Computed values

* Ca3 Ga9 In2 (Immm, #71): r²SCAN energy above the convex hull 55 meV per atom, cohesive energy 2.99 eV/atom, DOS at the Fermi level 0.34 per eV per atom, γ_band 11.1 mJ/(mol K²), ρ 5.52 g/cm³
* Sc1 Tc2 (Fd-3m, #227): r²SCAN, harmonic, at constant volume CV(298 K) from r2SCAN harmonic phonons 70.2 J/(mol K)
* Ca1 Cu7 O12 (Im-3, #204): r²SCAN energy above the convex hull 59 meV per atom, cohesive energy 4.03 eV/atom, DOS at the Fermi level 0.41 per eV per atom, γ_band 19.2 mJ/(mol K²), ρ 5.99 g/cm³
* AuCu3-type LaSn3: Eliashberg theory (on r²SCAN's linear response, with PBEsol's spin-orbit correction) Sommerfeld constant from r2SCAN with any spin-orbit coupling correction included 12.39 mJ/(mol K²), anisotropic Migdal–Eliashberg critical temperature Tc (r²SCAN, SOC-corrected where applicable) 6.2 K, EPC constant λ (r2SCAN, SOC-corrected where applicable) 1.09, Tc (iso. Eliashberg, r2SCAN, incl. any SOC correction) 6.1 K, r2SCAN pairing gap variation over the Fermi surface, with spin-orbit correction if any 23 %, r2SCAN London penetration depth λL in the clean limit, including any SOC correction 42 nm [experiment: Sommerfeld coefficient = 11 mJ/(mol K²) (AuCu3 type)]
* Al2 Au2 Ca1 Zn1 (P-3m1, #164): r²SCAN energy above the convex hull 68 meV per atom, cohesive energy 3.46 eV/atom, DOS at the Fermi level 0.27 per eV per atom, γ_band 3.84 mJ/(mol K²), ρ 7.88 g/cm³, DFT+SOC formation energy -0.549 eV/atom
* Ge1 Mg1 O6 Te1 (P-31c, #163): r²SCAN isochoric heat capacity CV at T = 50 K 13.5 J/(mol K), isochoric heat capacity CV at T = 100 K 48.6 J/(mol K), isochoric heat capacity CV at T = 200 K 115.2 J/(mol K), isochoric heat capacity CV at T = 298 K 156.6 J/(mol K), isochoric heat capacity CV at T = 600 K 202.5 J/(mol K), isochoric heat capacity CV at T = 1000 K 216.0 J/(mol K)
* Ca2 Lu1 P3 Pd7 (I-4m2, #119): PBEsol+DMFT electronic specific heat coefficient 11.15 mJ/(mol K²)
* SnSbAs (P3m1): r²SCAN+rVV10 energy above the convex hull 120 meV per atom, cohesive energy 3.05 eV/atom, DOS at the Fermi level 0.53 per eV per atom, γ_band 3.75 mJ/(mol K²), ρ 6.89 g/cm³, DFT+SOC formation energy 0.058 eV/atom
* Br8 Co2 Cs1 Hg1 (R-3, #148): r²SCAN+U+rVV10 energy above the convex hull 95 meV per atom, DOS at the Fermi level 0.89 per eV per atom, γ_band 25.2 mJ/(mol K²), ρ 4.93 g/cm³, DFT+SOC formation energy -0.744 eV/atom
* Ga12 Ni6 Sr1 (R-3m, #166): r²SCAN energy above the convex hull 108 meV per atom, cohesive energy 3.70 eV/atom, DOS at the Fermi level 0.26 per eV per atom, γ_band 11.8 mJ/(mol K²), ρ 7.32 g/cm³
* Mn1 Pd6 Y1 (P4/mmm, #123): r²SCAN energy above the convex hull 23 meV per atom, cohesive energy 4.59 eV/atom, DOS at the Fermi level 0.75 per eV per atom, γ_band 14.24 mJ/(mol K²), ρ 10.11 g/cm³
* Al1 Au2 Nb1 (P4/mmm, #123): r²SCAN energy above the convex hull 63 meV per atom, cohesive energy 4.48 eV/atom, DOS at the Fermi level 0.50 per eV per atom, γ_band 4.76 mJ/(mol K²), ρ 12.79 g/cm³, DFT+SOC formation energy -0.292 eV/atom
* B2 O6 Sc1 Y1 (R-3, #148): r²SCAN vibrational entropy at 50 K 7 J/(mol K), vibrational entropy at 100 K 33 J/(mol K), vibrational entropy at 200 K 96 J/(mol K), vibrational entropy at 298 K 152 J/(mol K), vibrational entropy at 600 K 283 J/(mol K), vibrational entropy at 1000 K 398 J/(mol K)
* Rb2NaMnO4 (P21/m): r²SCAN+U vibrational entropy at 50 K 32.0 J/(mol K), vibrational entropy at 100 K 85.6 J/(mol K), vibrational entropy at 200 K 171.2 J/(mol K), vibrational entropy at 298 K 233.6 J/(mol K), vibrational entropy at 600 K 357.6 J/(mol K), vibrational entropy at 1000 K 455.2 J/(mol K)
* NbRhSb (F-43m): r²SCAN (remark: doubtful: the smearing may have much effect on the result) CP(T = 300 K) 75.54 J/(mol K), entropy at 298.15 K 118.11 J/(mol K)
* Pt1 Zn2 (Immm, #71): r²SCAN energy above the convex hull 33 meV per atom, cohesive energy 3.35 eV/atom, DOS at the Fermi level 0.26 per eV per atom, γ_band 1.80 mJ/(mol K²), ρ 12.8 g/cm³, DFT+SOC formation energy -0.457 eV/atom
* Cu2 Si3 Y3 (Cmcm, #63): r²SCAN energy above the convex hull 54 meV per atom, cohesive energy 4.99 eV/atom, DOS at the Fermi level 0.57 per eV per atom, γ_band 10.80 mJ/(mol K²), ρ 5.06 g/cm³
* Co1 Ti4 Zr1 (P4/mmm, #123), (110) facet, 8.4 Å film: PBEsol+DMFT electronic specific heat coefficient 25.044 mJ/(mol K²)
* V3Te2 (I4/mmm): r²SCAN+rVV10 vibrational entropy at 50 K 19.0 J/(mol K), vibrational entropy at 100 K 60.0 J/(mol K), vibrational entropy at 200 K 128.0 J/(mol K), vibrational entropy at 298 K 173.5 J/(mol K), vibrational entropy at 600 K 258.5 J/(mol K), vibrational entropy at 1000 K 321.5 J/(mol K)
* B4 Nb5 Ru10 Ti1 (P4/m, #83): r²SCAN energy above the convex hull 0.0 meV per atom, cohesive energy 6.80 eV/atom, DOS at the Fermi level 0.24 per eV per atom, γ_band 11.6 mJ/(mol K²), ρ 9.92 g/cm³
* Cr2 Nb3 Ru1 (P4/mmm, #123): r²SCAN energy above the convex hull 111 meV per atom, cohesive energy 5.48 eV/atom, DOS at the Fermi level 0.47 per eV per atom, γ_band 6.72 mJ/(mol K²), ρ 8.85 g/cm³
* B2 PdAl, element: Pd: r²SCAN, harmonic, at constant volume CV(298 K) from r2SCAN harmonic phonons 46.2 J/(mol K)
* Ag1 Co7 Ta4 (R-3m, #166): PBEsol+DMFT electronic specific heat coefficient 51.55 mJ/(mol K²)
* Ir5 Sc4 Ti1 (P4/mmm, #123), (110) facet, 4.4 Å film: PBEsol+DMFT electronic specific heat coefficient 12.50 mJ/(mol K²)